Crystal; Space group; Case; Theory; Remark; Result; lab value
CaYPtGa; Amm2; -; r²SCAN; -; "C44 24.3 GPa; C55 35.7 GPa; C66 32.9 GPa"; -
FePd6Bi; Fm-3m; -; r²SCAN; -; formation energy per atom -0.16 eV per atom; -
Ti2Ta3W; P-1; -; r²SCAN; -; "DOS(E_F) (with SOC) 1.17 per eV per atom; cohesive energy with SOC 6.58 eV per atom"; -
CaMnO2; Pmmn; -; r2SCAN+U; -; "Ca rms displacement from equilibrium along a, ⟨u_a²⟩^(1/2), at 298 K 0.069 Å; root-mean-square displacement of calcium atoms along b at 298 K 0.069 Å; u_rms,∥c(Ca, 298 K) 0.072 Å; Mn rms displacement from equilibrium along a, ⟨u_a²⟩^(1/2), at 298 K 0.080 Å; root-mean-square displacement of manganese atoms along b at 298 K 0.093 Å; u_rms,∥c(Mn, 298 K) 0.076 Å"; -
YRh4CuGa2; P4/mmm; -; r²SCAN; -; "modulus of the copper nuclear quadrupole coupling e²Qq/h 5.66 MHz; highest NQR transition frequency for Cu 2.83 MHz"; -
ScNi5; P6/mmm; -; r²SCAN; -; "Sc-projected ⟨ω_ph⟩ 159 cm⁻¹; Ni-projected ⟨ω_ph⟩ 206 cm⁻¹"; -
La2Ir4AlSn3; P-4m2; -; r²SCAN; -; "C11 166 GPa; C12 125 GPa; C13 117 GPa; C33 198 GPa; C44 35.0 GPa; C66 31.4 GPa"; -
ZnIn2SiN4; I-42m; -; r²SCAN; -; cell volume per atom 12.7 Å³/atom; -
La2Al2O2Se3S; Pmc2_1; -; optB88-vdW; doubtful: it includes the strain energy of another functional's geometry; formation energy per atom -2.38 eV per atom; -
LaRhGe; P4/nmm; -; HSE06; -; lowest zone-center optical phonon frequency (negative if imaginary) 99.30 cm⁻¹; -
HfTi2VO8; Immm; (001) facet, film 9.9 angstroms in thickness; r²SCAN; -; surface ionization potential 5.90 eV; -
germanium(IV) sulfide; I-42d; Mn_{Ge}, 1/10 substitution; HSE06; -; "theoretical largest energy gap near the Fermi level 1.163 eV; theoretical energy of the lowest unoccupied state relative to the highest occupied state 0.401 eV; cell spin magnetic moment 3 μB; maximum local spin moment 3.494 μB"; undoped GeS2 (amorphous): optical gap = 3.15 eV